{"formula": "CaHfH6", "sg": "R-3m", "xc": "r²SCAN", "unit-cell volume (hexagonal axes, Z = 3) [Å³]": 180.8, "volume per atom [Å³]": 7.535}
{"formula": "MgCdBe2Te4", "sg": "P3m1", "xc": "HSE", "unit cell volume [Å³]": 224.6, "number of atoms in the cell": 8}
{"formula": "CeNi2Al3", "sg": "P6/mmm", "xc": "rVV10", "unit cell volume [Å³]": 98.82, "number of atoms in the cell": 6}
{"formula": "Mg2NbN3", "sg": "P-1", "xc": "r²SCAN", "unit cell volume [Å³]": 125.6, "number of atoms in the cell": 12}
{"formula": "Pt2Cu3Al3", "sg": "P-6m2", "xc": "MACE-MPA-0 (machine-learned potential)", "volume of the unit cell (Z = 1) [Å³]": 120.0}
{"formula": "Cr5Al", "sg": "P4/mmm", "xc": "MACE-MPA-0 (machine-learned potential)", "unit cell volume [Å³]": 73.65, "number of formula units Z": 1, "volume per atom [Å³]": 12.27}
{"formula": "Na12Sr2Ca(CN2)9", "sg": "P-3m1", "xc": "r²SCAN", "volume of the conventional unit cell [Å³]": 565.7, "number of formula units Z": 1}
{"formula": "Ga2PAs", "sg": "P3m1", "xc": "GFN1-xTB (tight binding)", "cell volume V [Å³]": 92.76, "number of atoms in the cell": 4, "volume per atom [Å³]": 23.19}
{"formula": "YRuVO6", "sg": "P21/c", "xc": "r²SCAN", "cell volume (Z = 4) [Å³]": 403.2, "volume per atom [Å³]": 11.20}
{"formula": "MgCd3Zn2Te6", "sg": "P3m1", "xc": "PET-OMAD-S+D3(BJ) (machine-learned potential)", "unit cell volume (12 atoms) [Å³]": 369.3, "volume per atom [Å³]": 30.77}
{"formula": "Ti3GeO8", "sg": "Cmmm", "xc": "r²SCAN", "unit cell volume (24 atoms) [Å³]": 243.4, "volume per atom [Å³]": 10.14}
{"formula": "CuBi3", "sg": "R-3m", "xc": "r2SCAN+rVV10", "volume of the unit cell (hexagonal axes, 12 atoms) [Å³]": 324.1}
{"formula": "AgHg2GaSe2S2", "sg": "Cm", "xc": "HSE", "unit-cell volume (16 atoms) [Å³]": 413.7}
{"formula": "Ru3Ir", "sg": "Pmmn", "xc": "r²SCAN", "unit-cell volume (8 atoms) [Å³]": 109.3, "volume per atom [Å³]": 13.66}
{"formula": "NaLiZnSeS", "sg": "Cm", "xc": "r²SCAN", "unit cell volume [Å³]": 390.2, "number of formula units Z": 4, "volume per atom [Å³]": 19.51}
{"formula": "high quartz (silica)", "xc": "DFT-LDA", "conventional cell volume [Å³]": 122.6, "number of formula units Z": 3}
{"formula": "LaReSi2", "sg": "Cmcm", "xc": "HSE12s", "volume of the unit cell (Z = 4) [Å³]": 308.7, "volume per atom [Å³]": 19.30}
{"formula": "ZnAl4As4S", "sg": "R3m", "xc": "AM05", "conventional cell volume (hexagonal axes) [Å³]": 670.3, "number of atoms in the cell": 30}
{"formula": "Pb2SnSe3", "sg": "I4/mmm", "xc": "r²SCAN", "unit cell volume (12 atoms) [Å³]": 345.5}
{"formula": "WRh3", "sg": "P63/mmc", "xc": "PET-OMat-S (machine-learned potential)", "unit-cell volume [Å³]": 114.6, "number of atoms in the cell": 8, "volume per atom [Å³]": 14.32}
{"formula": "Mg4PtO6", "sg": "C2/m", "xc": "r²SCAN", "unit cell volume [Å³]": 225.1, "number of formula units Z": 2}
{"formula": "SnSi7", "sg": "P-43m", "xc": "DFT-LDA", "cell volume (8 atoms) [Å³]": 169.6}
{"formula": "Bi2RuFeO6", "sg": "Pmm2", "xc": "PET-OMat-S (machine-learned potential)", "remark": "doubtful: it relaxed to a cell whose proportions differ from the given one's by over 8%", "volume of the unit cell (Z = 1) [Å³]": 147.0, "volume per atom [Å³]": 14.70}
{"formula": "InGa2Al3P6", "sg": "Cm", "xc": "GFN1-xTB (tight binding)", "unit cell volume [Å³]": 537.2, "number of formula units Z": 2}